| Compound | Symmetry | System | Functional | Remark | Result |
|---|---|---|---|---|---|
| PdCrIrO6 | P-31c | - | DFT-r2SCAN | - | volume 10 Å³/atom |
| C6H6N2O4S | Cc | - | r2SCAN+D3(BJ) | - | calculated band gap 2.9 eV |
| CrMn2Ru | P4/mmm | - | DFT-r2SCAN | - | interband ε2 (0.5 eV) 41; interband ε2 (0.75 eV) 41; interband ε2 (1 eV) 29; interband ε2 (1.25 eV) 28; interband ε2 (1.5 eV) 24; interband ε2 (2 eV) 18 |
| Cr2O4Sr | Pmmn | at 300 K | r2SCAN+U | - | median speed (heat carriers along the worst direction) 2.8 km/s; median lifetime (heat carriers along the worst direction) 14 ps |
| zinc-blende GaSb | F-43m | Ga on Sb's site next to Si on Sb's site | DFT-HSE06 | - | binding energy (positive if they attract) (Ga_Sb(-2) + Si_Sb(-1) → Ga_Sb–Si_Sb(-3)) -0.45 eV |
| AlCl6Tl3 | Cmc21 | - | r2SCAN+rVV10 | - | mean Bader charge (Tl) 0.74 e; mean Bader charge (Al) 2.46 e; mean Bader charge (Cl) -0.78 e |
| C3H5CuIN3S | P21/c | - | r2SCAN+rVV10 | - | mean Bader basin volume (Cu) 14.4 Å³; mean Bader basin volume (C) 8.7 Å³; mean Bader basin volume (N) 13.4 Å³; mean Bader basin volume (H) 5.7 Å³; mean Bader basin volume (S) 25.2 Å³; mean Bader basin volume (I) 45.4 Å³ |
| bixbyite In2O3 | - | F–H defect pair (F_O–H_i) | DFT-HSE06 | - | binding energy (positive if they attract) (Fermi level at the host's own trapped hole's level) -0.31 eV; binding energy (positive if they attract) (Fermi level at mid-gap) -0.31 eV; binding energy (positive if they attract) (Fermi level at the conduction band's bottom) -0.31 eV; binding energy (positive if they attract) (between neutral defects) -0.31 eV |
| IrPtTe4 | P2/m | - | r2SCAN+rVV10 | - | elastic constant (C44) 49.7 GPa; elastic constant (C55) 29.0 GPa; elastic constant (C66) 28.7 GPa; elastic constant (C15) 2.3 GPa; elastic constant (C25) -11.0 GPa; elastic constant (C35) 13.4 GPa |
| SrMg4Si3 | P4/mmm | - | DFT-r2SCAN | - | shear modulus 46.7 GPa; Young's modulus 110 GPa; Poisson ratio 0.18; density 2.54 g/cm³; hydrostatic bulk modulus 57.3 GPa; universal anisotropy index 0.06 |
| L12 NbRu3 | - | - | DFT-r2SCAN | - | net magnetic moment 0.0 μB/atom |
| NbPd9Zr2 | P4/mmm | - | DFT-r2SCAN | - | electrons per atom (filled shells, Zr 4d) 2.8; band centre from the Fermi level (filled shells, Zr 4d) -4.00 eV; electrons per atom (filled shells, Nb 4d) 4.0; band centre from the Fermi level (filled shells, Nb 4d) -3.27 eV; electrons per atom (filled shells, Pd 4d) 9.2; band centre from the Fermi level (filled shells, Pd 4d) -4.07 eV |
| Ag2Pd5Sb | I4/mmm | - | DFT-r2SCAN | metallic, and in good metals electrons carry most of the heat | bulk over shear modulus 3.67; longitudinal sound speed 4.25 km/s; transverse sound speed 1.90 km/s; mean sound speed 2.14 km/s; Debye temperature 253 K; minimum lattice thermal conductivity 0.70 W/(m K) |
| InLa3O6 | Cmc21 | - | DFT-r2SCAN | signs depend on the cell's orientation | piezoelectric strain coefficient (d15) 7.7 pC/N; piezoelectric strain coefficient (d24) 9.8 pC/N; piezoelectric strain coefficient (d31) -1.1 pC/N; piezoelectric strain coefficient (d32) 0.3 pC/N; piezoelectric strain coefficient (d33) 1.2 pC/N |
| alpha-quartz O2Si | P3221 | Al–Li defect pair (Al_Si–Li_i) | DFT-HSE06 | some electrons of Al_Si–Li_i(-2) may be the host's own | transition level above valence band (0/-2) 7.68 eV; transition level below conduction band (0/-2) 0.10 eV |
| MgS | R3m | P on S's site, site 3a at 0 0 0.31 | r2SCAN with HSE06 band edges | - | transition level above valence band (+3/+2) 0.43 eV; transition level below conduction band (+3/+2) 4.10 eV; transition level above valence band (+2/+1) 0.88 eV; transition level below conduction band (+2/+1) 3.65 eV; transition level above valence band (+1/0) 1.20 eV; transition level below conduction band (+1/0) 3.33 eV |
| BaNi9P5 | P63/mmc | - | DFT-r2SCAN | - | mean Bader charge (Ba) 1.33 e; mean Bader charge (Ni) 0.09 e; mean Bader charge (P) -0.43 e |
| NaN5 | C2/c | gap: HSE06, wavelength: 589, thickness: 500 | r2SCAN+rVV10 with independent particles and HSE06's gap, at 589 nm | - | refractive index at 589 nm, if that lies below the direct gap 1.57; birefringence at 589 nm, if that lies below the direct gap 0.285 |
| Ba3Rh7P2 | R-3m | - | DFT-r2SCAN | - | states at the Fermi level 0.61 per eV per atom |
| Bi4La3Ni3 | I-43d | - | DFT-r2SCAN | - | states at Fermi level with spin-orbit coupling 0.92 per eV per atom |
| BrLa5Sn3 | P63/mcm | - | DFT-r2SCAN | - | net magnetic moment 0.2 μB/atom |
| Ag4Ba3Mg2Zn2 | P-3m1 | - | DFT-r2SCAN | - | unscreened plasma energy of free electrons 3.82 eV; least unscreened plasma energy over polarisations 3.04 eV; lowest plasmon 7.75 eV; plasmonic quality −ε1/ε2 at 633 nm 0.98; sunlight absorbed by an opaque piece 30 %; daylight through a 10 nm film 37 % |
| rock-salt LaSb | Fm-3m | (110) surface, ending in half a plane of LaSb over LaSb | r2SCAN+rVV10 | - | outer atoms move out from slab middle (La) -0.23 Å; outer atoms move out from slab middle (Sb) -0.05 Å |
| C6Cs2FeN6Rb (0 1 0) surface | P21/c | top layer N (out of CN2), then CN (out of CN2), C, Cs, N, C, RbFe, C, N, Cs, C, CN2, CN2 and C | DFT-r2SCAN | - | outer atoms move out from slab middle (N) -0.24 Å |